[GGA-PBEsol] Hf2AuAl (I4/mmm): formation energy from the elements = -0.4 eV per atom
[r²SCAN] B2 MgTl: optical dielectric constant (real part, 633 nm) = -16, absorptive part ε_2 of the complex permittivity for 633 nm light = 2.5
[HSE] KNaLaCl5 (C2/c): calculated E_g = 6.1 eV
[r2SCAN, without spin-orbit coupling, at 300 K] Cs5Te3 (I4/m): conduction-band density of states effective mass = 3.51 m_e, density of states effective mass of holes m_dh = 12.47 m_e
[r2SCAN with spin–orbit coupling] CaNi2Pt (R-3m): orbital magnetic moment of nickel with spins along c = 0.037 Bohr magnetons
[HSE] AcCoOsO6 (P312): size of the largest magnetic moment inside any osmium atomic sphere = 0.89 Bohr magnetons, size of the largest magnetic moment inside any oxygen atomic sphere = 0.12 Bohr magnetons
[r²SCAN] ZrNi2P2 (I4/mmm), (101) surface, ending in Zr over Ni: vacuum work function = 3.6 eV
[r2SCAN with spin–orbit coupling] ScCo4Sb2 (P42/mnm): orbital magnetic moment of cobalt with spins along c = 0.086 Bohr magnetons, m_orb(Co) for M ∥ a = 0.070 Bohr magnetons
[r2SCAN, with independent particles] Ti6VIr5 (Cmmm): imaginary part of the film's refractive index at 248 nm = 3.40, thin-film refractive index (n) at λ = 248 nm = 2.13
[spline MEAM (force field)] hexagonal diamond Si (P63/mmc), -1% (11-20) biaxial strain: lowest optical-branch frequency at the BZ center (negative for an imaginary mode) = 119.7 cm-1
[HSE] D022 VNi3 (I4/mmm), [001] axis strained uniaxially by -0.8%: lowest optical-branch frequency at the BZ center (negative for an imaginary mode) = 201.6 cm-1
[r2SCAN+rVV10] C12H8MnN4S2(001) surface (C2/c), outermost layer S, subsurface C and H, from the bulk band edges: conduction band minimum below the vacuum level = 4.2 eV